Simulation summary

We ran r2SCAN+U on nickel vanadium oxide (NiVO3) (P-1) and found that its energy above the hull (EAH) is 12 meV/atom and its D_calc is 5.33 g/cm^3.
We ran r2SCAN on lutetium osmium oxide (LuOsO4) (P-1) and found that its energy above the hull (EAH) is 0.0 meV/atom, its cohesive energy is 6.27 eV/atom, its D_calc is 10.07 g/cm^3 and its spin-orbit-corrected formation energy per atom is -2.307 eV/atom.
We ran r2SCAN+rVV10 on SrCl2·2H2O (C2/c) and found that its energy above the hull (EAH) is 0.0 meV/atom, its cohesive energy is 3.90 eV/atom and its D_calc is 2.75 g/cm^3. In the lab, it shows a density of 2.67 g/cm³.
We ran r2SCAN on magnesium zinc sulfide (MgZnS2) (R3m) and found that its energy above the hull (EAH) is 34 meV/atom, its cohesive energy is 3.57 eV/atom and its D_calc is 3.03 g/cm^3.
We ran r2SCAN+rVV10 on AsRbS4Si (P2_1/m) and found that its energy above the hull (EAH) is 43 meV/atom, its cohesive energy is 3.78 eV/atom and its D_calc is 2.92 g/cm^3.
When B12Cs3H12I (R-3m) is calculated with r2SCAN, the energy above the hull (EAH) is 0.0 meV/atom, the cohesive energy is 4.30 eV/atom, the D_calc is 2.78 g/cm^3 and the spin-orbit-corrected formation energy per atom is -0.523 eV/atom.
We ran r2SCAN on barium molybdenum nitride (Ba3MoN4) (Pbca) and found that its energy above the hull (EAH) is 0.0 meV/atom, its cohesive energy is 4.95 eV/atom and its D_calc is 5.44 g/cm^3.
We ran r2SCAN on magnesium zinc phosphide (Mg2ZnP2) (P3m1) and found that its energy above the hull (EAH) is 15 meV/atom, its cohesive energy is 2.97 eV/atom and its D_calc is 3.19 g/cm^3.
When aluminum tantalum tungsten oxide (AlTaW2O8) (P2/c) is calculated with r2SCAN+U, the energy above the hull (EAH) is 53 meV/atom and the D_calc is 8.96 g/cm^3.
We ran r2SCAN on Ag2BiSbSe4 (Imma) and found that its energy above the hull (EAH) is 18 meV/atom, its cohesive energy is 2.85 eV/atom, its D_calc is 7.34 g/cm^3 and its spin-orbit-corrected formation energy per atom is -0.227 eV/atom.
When bismuth cobalt gallium oxide (Bi2CoGaO6) (Cm) is calculated with r2SCAN+U, the energy above the hull (EAH) is 46 meV/atom, the D_calc is 8.10 g/cm^3 and the spin-orbit-corrected formation energy per atom is -1.412 eV/atom.
We ran r2SCAN on potassium copper hydride (K2CuH3) (Cmce) and found that its energy above the hull (EAH) is 5 meV/atom, its cohesive energy is 2.32 eV/atom and its D_calc is 2.39 g/cm^3.
We ran r2SCAN+rVV10 on NSTa (R-3m) and found that its energy above the hull (EAH) is 0.0 meV/atom, its cohesive energy is 6.67 eV/atom, its D_calc is 8.11 g/cm^3 and its spin-orbit-corrected formation energy per atom is -1.263 eV/atom.
When Ca2O6RuSb (P2_1/c) is calculated with r2SCAN, the energy above the hull (EAH) is 62 meV/atom, the cohesive energy is 5.18 eV/atom, the D_calc is 5.60 g/cm^3 and the spin-orbit-corrected formation energy per atom is -2.172 eV/atom.
We ran r2SCAN on Li4Sc3InS8 (R-3m) and found that its energy above the hull (EAH) is 24 meV/atom, its cohesive energy is 4.55 eV/atom and its D_calc is 3.05 g/cm^3.
We ran r2SCAN+U on MnTaO4 (C2/m) and found that its energy above the hull (EAH) is 23 meV/atom, its D_calc is 6.48 g/cm^3 and its spin-orbit-corrected formation energy per atom is -2.688 eV/atom.